Calculated properties

crystal, space group, system, theory, remark, result
GeSiAsP, P3m1, -, r2SCAN+rVV10 and r2SCAN, -, strongest infrared line 453 cm-1; strongest infrared line's intensity 442 km/mol; total infrared intensity 556 km/mol; highest polar longitudinal frequency 473 cm-1
Mo3Se4S2, P3m1, electrons in the conduction band, HSE06+SOC, -, Seebeck coefficient at 900 K (doping 1e+18 per cm³) -362 μV/K; Seebeck coefficient at 900 K (doping 1e+19 per cm³) -370 μV/K; Seebeck coefficient at 900 K (doping 1e+20 per cm³) -178 μV/K; Seebeck coefficient at 900 K (doping 1e+21 per cm³) -36 μV/K
Nb11Ru, Immm, -, r2SCAN, -, formation energy -0.09 eV/atom
ZnGa2GeN4, I-42m, ε_biax = +1.5% in the (001) plane, PBEsol, -, "energy relative to the unstrained cell 3.609 meV/atom; mean in-plane stress, positive in tension 3.496 GPa"
Rb3TcH6, Fm-3m, -, PBEsol, -, longitudinal speed of sound in a polycrystal 3.460 km/s; transverse speed of sound in a polycrystal 1.995 km/s; elastic Debye temperature 256.2 K
La2Rh4Ga3Sn, P-4m2, -, r2SCAN, -, states at the Fermi level per eV per atom of its element (Sn 5p) 0.67
BiSbO5, P212121, -, r2SCAN, -, density 6.38 g/cm³; energy above competing phases 283 meV/atom; cohesive energy 3.74 eV/atom
cubic CsGeBr3, -, "vacant Br site (Vac_{Br}), assuming phase equilibrium with the bulk decomposition products", r2SCAN+rVV10 with HSE06 band edges, "By its imaginary polar vibration the perfect crystal would distort at 0 K, and these numbers are for the undistorted form", formation energy with Fermi level in mid gap 1.12 eV
CuFeI4, I-4, -, r2SCAN+U+rVV10, -, electron density of states mass 3.2 m_e; effective density of conduction states at 300 K 1.5e+20 per cm³; distance to the next conduction band of its spin 0.11 eV; hole mass 2.5 m_e; hole density of states mass 4.8 m_e; effective density of valence states at 300 K 2.7e+20 per cm³
LuOI, P4/nmm, at a temperature of 300 K, r2SCAN+rVV10, -, median speed (heat carriers along the worst direction) 1.2 km/s; median lifetime (heat carriers along the worst direction) 41 ps
VTe2I2, C2/m, -, r2SCAN+D4, -, barrier to sliding 1.06 meV/Å²
RbLi2ScBr6, R-3, -, r2SCAN+rVV10, -, calculated band gap 3.68 eV
CaCuF4, I4_1/a, -, r2SCAN+U, -, formation energy -3.02 eV/atom
NdCo3Ga2, P6/mmm, -, r2SCAN, -, "electrons per atom (filled shells, Nd 5d) 2.4; band centre from the Fermi level (filled shells, Nd 5d) -2.74 eV; electrons per atom (filled shells, Co 3d) 7.8; band centre from the Fermi level (filled shells, Co 3d) -2.31 eV; electrons per atom (filled shells, Ga 4s) 1.1; band centre from the Fermi level (filled shells, Ga 4s) -7.24 eV"
Pd6AlPb, Amm2, -, r2SCAN, -, volume 15.7 Å³/atom
B13C3N12, P-3m1, -, r2SCAN, -, density 2.16 g/cm³; energy above competing phases 38 meV/atom; cohesive energy 6.89 eV/atom
Sc3Sb2As, Immm, -, "Meep, on r2SCAN", -, wire-grid extinction ratio at 365 nm 29.7 dB; wire-grid transmittance at 365 nm 65 %
GaN channel with an Al0.9Nd0.1O0.91N0.39 dielectric, -, -, dielectric-dependent PBE0, a learned potential made the glass; 4f levels left out, calculated insulator gap 5.21 eV
Sr2Ag(AsO4)2, C2/m, "(310) face, 2 O termination above O", r2SCAN, -, surface energy 0.50 J/m2
DyCo4B4, P42/nmc, -, r2SCAN, -, resistivity times mean free path along worst axis 45.6 ×10⁻¹⁶ Ω m²
ordered AgIn0.5Ga0.5Se2, I-4, -, HSE06+D3, -, volume 25.4 Å³/atom
CsFe2Se3, Cmcm, "(110) surface, 22.1 Å film", PBEsol, -, work function 3.31 eV
CuFeS2, I-42d, -, r2SCAN, -, rms displacement along one axis at 298 K (Cu) 0.122 Å; rms displacement along one axis at 298 K (Fe) 0.099 Å; rms displacement along one axis at 298 K (S) 0.100 Å
Sc8P3S4, C2/m, -, r2SCAN, -, elastic constant (C44) 53.8 GPa; elastic constant (C55) 53.0 GPa; elastic constant (C66) 51.0 GPa; elastic constant (C15) 0.7 GPa; elastic constant (C25) 1.2 GPa; elastic constant (C35) 0.8 GPa
HfZrO4, Pc, "La on Zr's site next to Ta on Hf's site, an ordered alloy", HSE06, some electrons of La_Zr–Ta_Hf(-4) may be the host's own; some electrons of Ta_Hf(-3) may be the host's own, binding energy (positive if they attract) (La_Zr(-1) + Ta_Hf(-3) → La_Zr–Ta_Hf(-4)) 0.11 eV
Sc3HfZr4N8, R-3m, -, r2SCAN, -, volume 11.7 Å³/atom
ordered BaHg0.5Cd0.5Pb, P3m1, -, r2SCAN, -, volume 34.1 Å³/atom
La3Pd2Cu4, C2/m, -, r2SCAN, -, volume 21.3 Å³/atom
Ga(IO3)3, P6_3, at a temperature of 600 K, r2SCAN, -, median free path (heat carriers) 9.6 nm; median speed (heat carriers) 1.9 km/s; median lifetime (heat carriers) 4.6 ps
Fe3Ni2Rh, Cmmm, -, r2SCAN, -, plasma frequency 5.57 eV; rms Fermi velocity 4.06 ×10⁵ m/s; resistivity times mean free path 7.91 ×10⁻¹⁶ Ω m²; lowest plasma frequency 4.80 eV; highest plasma frequency 6.01 eV; resistivity times mean free path along best axis 6.61 ×10⁻¹⁶ Ω m²
SrLaMgIn, P4mm, -, r2SCAN, -, permittivity at 633 nm (ε1) -5.8; permittivity at 633 nm (ε2) 17
TaGaAl2, I4/mmm, -, r2SCAN, -, volume 15.6 Å³/atom